AsBa5In2 in I4/mcm, No. 140
functional: r2SCAN
zz component of the In electric-field-gradient tensor in its principal axis system: 6.81 ×10²¹ V/m²
EFG asymmetry parameter η at the In site: 0.69
abs(C_Q) for In: 127 MHz
highest NQR transition frequency for In: 20.4 MHz
zz component of the As electric-field-gradient tensor in its principal axis system: 4.02 ×10²¹ V/m²
EFG asymmetry parameter η at the As site: 0.00

Cs2CeCl4F2 in C2/m
functional: r2SCAN+rVV10
E above hull: 27 meV/atom
cohesive energy E_c: 4.27 eV per atom
density: 3.74 g cm⁻³

MoP2 in Cmc21, (100) surface, 4.7 Å film
functional: HSE06
density of states within about 0.2 eV of the Fermi energy: 0.422 states/eV per atom

F6GeZn2 in P-31m, No. 162, hole carriers
functional: r2SCAN + SOC
absolute Seebeck coefficient S(T = 900 K) at doping level N = 1e+18 cm⁻³: 735 μV K⁻¹
absolute Seebeck coefficient S(T = 900 K) at doping level N = 1e+19 cm⁻³: 537 μV K⁻¹
absolute Seebeck coefficient S(T = 900 K) at doping level N = 1e+20 cm⁻³: 341 μV K⁻¹
absolute Seebeck coefficient S(T = 900 K) at doping level N = 1e+21 cm⁻³: 164 μV K⁻¹